Calculated properties

Formula & Symmetry & Method & Magnetic moment [μB/formula unit] \\
\hline
Na$_{3}$Cu$_{3}$O$_{4}$ & No. 12 & r2SCAN+U & 0.00 \\
L10 PdNi & - & PBEsol & 1.09 \\